{"formula": "BaTiO(TeO3)2", "sg": "Ama2", "xc": "r2SCAN+rVV10", "total spin moment per formula unit [μB]": 0.00}
{"formula": "Ag6MgF12", "sg": "R-3", "xc": "r2SCAN+rVV10", "total spin moment per formula unit [μB]": 4.00}
{"formula": "Pt6Si5", "sg": "P21/m", "xc": "r2SCAN", "total spin moment per formula unit [μB]": 0.00}
{"formula": "RhCoY2B2N2", "sg": "P-4m2", "xc": "r2SCAN", "total spin moment per formula unit [μB]": 0.2}